First-principles data

r²SCAN predicts that Y2Ir4GaSn3 (P-4m2) has a maximum ρλ over the transport axes of 22.7 ×10⁻¹⁶ Ω m².
r²SCAN predicts that Mg<sub>2</sub>In<sub>6</sub>Sn (P-1) has an imaginary part of the dielectric constant due to interband transitions at 0.5 eV of 184, an imaginary part of the dielectric constant due to interband transitions at 0.75 eV of 113, an imaginary part of the dielectric constant due to interband transitions at 1 eV of 78, an imaginary part of the dielectric constant due to interband transitions at 1.25 eV of 56, an imaginary part of the dielectric constant due to interband transitions at 1.5 eV of 43 and an imaginary part of the dielectric constant due to interband transitions at 2 eV of 20.
r²SCAN predicts that La2Ni5Zn2 (R-3m) has a calculated energy gap of 0.00 eV.
r²SCAN gives HfIn (P4/mmm) an enthalpy of formation of -0.26 eV atom⁻¹.
r2SCAN+SOC gives ScCuSi (Pnma) (remark: The undoped crystal's own electrons and holes change the coefficient by 10 μV/K or more up to 10²¹ per cm³ at 300 K, up to 10²¹ at 600 K and up to 10²¹ at 900 K, and the second set's often at heavier doping and lower temperature too. Those values hang on the overlap, and on giving electrons and holes the same relaxation time. r2SCAN can close a real gap. HSE06 gives these bands no gap) a Seebeck coefficient along c at zero doping and T = 300 K of 2 uV/K, a Seebeck coefficient along c at zero doping and T = 600 K of -3 uV/K and a Seebeck coefficient along c at zero doping and T = 900 K of -6 uV/K.
r2SCAN+SOC predicts that n-type carriers in Ca<sub>5</sub>GeSe<sub>6</sub> (C2/m) has a thermopower S with 1e+18 carriers/cm³ at 900 K of -644 uV/K, a thermopower S with 1e+19 carriers/cm³ at 900 K of -446 uV/K, a thermopower S with 1e+20 carriers/cm³ at 900 K of -252 uV/K and a thermopower S with 1e+21 carriers/cm³ at 900 K of -83 uV/K.
r²SCAN predicts that Bi<sub>3</sub>AlMo<sub>2</sub>O<sub>12</sub> (C2/c) has a number of electrons in occupied 6s states per Bi atom of 1.8, a centroid of the occupied Bi 6s PDOS (E<sub>VBM</sub> = 0) of -7.85 eV, a number of electrons in occupied 6p states per Bi atom of 1.2, a centroid of the occupied Bi 6p PDOS (E<sub>VBM</sub> = 0) of -3.83 eV, a number of electrons in occupied 3p states per Al atom of 0.7 and a centroid of the occupied Al 3p PDOS (E<sub>VBM</sub> = 0) of -3.42 eV.
r2SCAN+rVV10 shifted to the HSE06 gap predicts that FrVP<sub>2</sub>S<sub>7</sub> (C2) has a calculated blueshift of the absorption onset from the bandgap of 0.05 eV, a direct absorption edge (α = 10 μm⁻¹) of 3.56 eV, a direct optical absorption coefficient α at λ = 589 nm of 0.00 per μm and a limiting efficiency of a 0.5-micrometre-thick solar cell based on the direct absorption spectrum of 6.6 %.
B3LYP gives thortveitite-type Mn2P2O7 (C2/m) a calculated energy gap of 5.49 eV.
r²SCAN predicts that Ba<sub>2</sub>MgNbO<sub>6</sub> (Fm-3m) has a Curie point temperature of 132 K, a mean-field ordering temperature of 174 K, a paramagnetic Curie temperature θ<sub>p</sub> of 174 K and a width of the magnon spectrum of 865 meV.
r2SCAN+rVV10 predicts that CuSiTe2 (C2/m) has a net spin moment of 0.00 Bohr magnetons per atom.
r²SCAN gives glassy tantalum tungsten oxide (Ta<sub>0.84</sub>W<sub>0.16</sub>O<sub>2.58</sub>) (remark: a learned potential made the glass) an ε<sub>s</sub> of 18.370.